DFT results

1. MgNiRuIn (F-43m): r2SCAN meta-GGA E$_{hull}$ 79 meV per atom, cohesive energy 3.86 eV/atom, total DOS at the Fermi energy 0.44 per eV per atom, unrenormalised electronic heat capacity coefficient 4.12 mJ/(mol K²), crystallographic density D$_x$ 8.26 g cm⁻³
2. tetragonal CaRuRhSi$_2$ (I$\bar{4}$m2): r2SCAN meta-GGA E$_{hull}$ 0.0 meV per atom, cohesive energy 5.56 eV/atom, total DOS at the Fermi energy 0.47 per eV per atom, unrenormalised electronic heat capacity coefficient 5.50 mJ/(mol K²), crystallographic density D$_x$ 5.96 g cm⁻³
3. tetragonal MgNi$_2$Si$_2$ (I4/mmm): r2SCAN meta-GGA E$_{hull}$ 52 meV per atom, cohesive energy 4.47 eV/atom, total DOS at the Fermi energy 0.47 per eV per atom, unrenormalised electronic heat capacity coefficient 5.55 mJ/(mol K²), crystallographic density D$_x$ 4.75 g cm⁻³
4. SrRuGa4 (Pmma): r2SCAN meta-GGA E$_{hull}$ 99 meV per atom, cohesive energy 3.66 eV/atom, total DOS at the Fermi energy 0.45 per eV per atom, unrenormalised electronic heat capacity coefficient 6.42 mJ/(mol K²), crystallographic density D$_x$ 6.59 g cm⁻³
5. monoclinic TiPdAu$_6$ (C2/m): r2SCAN meta-GGA E$_{hull}$ 38 meV per atom, cohesive energy 3.87 eV/atom, total DOS at the Fermi energy 0.51 per eV per atom, unrenormalised electronic heat capacity coefficient 9.60 mJ/(mol K²), crystallographic density D$_x$ 16.43 g cm⁻³, formation energy per atom including spin-orbit coupling -0.224 eV/atom
6. monoclinic Sc$_4$Pt$_2$Ga$_5$ (P2/m): r2SCAN meta-GGA E$_{hull}$ 133 meV per atom, cohesive energy 4.61 eV/atom, total DOS at the Fermi energy 0.49 per eV per atom, unrenormalised electronic heat capacity coefficient 12.6 mJ/(mol K²), crystallographic density D$_x$ 7.59 g cm⁻³, formation energy per atom including spin-orbit coupling -0.818 eV/atom
7. rhombohedral HfNb$_2$Fe$_9$ (R$\bar{3}$m): r2SCAN meta-GGA E$_{hull}$ 41 meV per atom, cohesive energy 5.14 eV/atom, total DOS at the Fermi energy 0.63 per eV per atom, unrenormalised electronic heat capacity coefficient 17.9 mJ/(mol K²), crystallographic density D$_x$ 8.87 g cm⁻³, formation energy per atom including spin-orbit coupling -0.041 eV/atom
8. orthorhombic Mg$_2$CoGa$_3$ (Cmcm): r2SCAN meta-GGA E$_{hull}$ 27 meV per atom, cohesive energy 2.95 eV/atom, total DOS at the Fermi energy 0.35 per eV per atom, unrenormalised electronic heat capacity coefficient 4.92 mJ/(mol K²), crystallographic density D$_x$ 5.60 g cm⁻³